Formula, Space group, Theory, Result
NaLuCo4O8, No. 216, DFT-PBEsol, unit cell volume (Z = 4) 571.8 Å³
CaPb2Br6, No. 12, r²SCAN+rVV10, unit cell volume 598.9 Å³; number of formula units Z 2
Ba8BiSb3Br4, No. 166, r²SCAN+rVV10, cell volume V (hexagonal axes) 2004 Å³; number of atoms in the cell 48
TiV2O7, No. 5, r²SCAN+U, volume of the unit cell 721.2 Å³; number of formula units Z 6; volume per atom 12.02 Å³
HgSnSTe, No. 12, DFT-r2SCAN, unit cell volume 429.8 Å³; number of formula units Z 4
Hf3NbO8, P-4m2, MACE-MPA-0 (machine-learned potential), unit cell volume 134.2 Å³; number of formula units Z 1
Th2IrI2, C2/m, r²SCAN+rVV10, unit cell volume 336.5 Å³; number of atoms in the cell 10
antimony sulfide iodide (SbSI), No. 62, PBE+D3(BJ), unit cell volume 345.6 Å³; number of formula units Z 4
Sm2O2(SO4), No. 15, DFT-r2SCAN, unit cell volume 449.6 Å³; number of formula units Z 4
RuCo, No. 156, DFT-PBEsol, volume of the unit cell 119.4 Å³; number of formula units Z 5
TaIr3Si2, P4/mmm, rev-vdW-DF2, unit cell volume (Z = 1) 84.62 Å³
SnSi3O8, Cmmm, PET-OMAD-S (machine-learned potential), volume of the conventional unit cell 213.0 Å³; number of formula units Z 2
K2CdPbO4, No. 10, DFT-PBEsol, unit cell volume (8 atoms) 122.1 Å³
ZnHg3S4, P63mc, MACE-MPA-0 (machine-learned potential), cell volume 401.8 Å³; number of atoms in the cell 16; volume per atom 25.11 Å³
chalcopyrite cadmium silicon arsenide, No. 122, SevenNet-l3i5+D3(BJ) (machine-learned potential), conventional cell volume 381.4 Å³; number of formula units Z 4
TiPtAl2, No. 11, DFT-r2SCAN, volume of the conventional unit cell (Z = 2) 121.4 Å³
Li6Ag2Sn, P-3m1, r²SCAN+rVV10, volume of the conventional unit cell (Z = 1) 151.4 Å³; volume per atom 16.82 Å³
Fe2RuB3, No. 155, HISS, "cell volume V (hexagonal axes, 18 atoms) 151.9 Å³"
Co5InGa4, No. 166, DFT-r2SCAN, volume of the unit cell (hexagonal axes) 371.7 Å³; number of formula units Z 3
ThAu2InAl, No. 129, DFT-r2SCAN, unit cell volume (Z = 2) 217.8 Å³
Mn3Ru3AsP2, No. 189, PET-OMat-S (machine-learned potential), cell volume V 124.0 Å³; number of formula units Z 1
W5Mo3, No. 123, DFT-PBEsol, cell volume V 124.4 Å³; number of formula units Z 1
LaPdGe3, No. 107, DFT-PBE, cell volume (Z = 2) 207.0 Å³; volume per atom 20.70 Å³
HfZrIr3W, No. 160, MACE-MPA-0 (machine-learned potential), "unit-cell volume (hexagonal axes, 18 atoms) 310.1 Å³"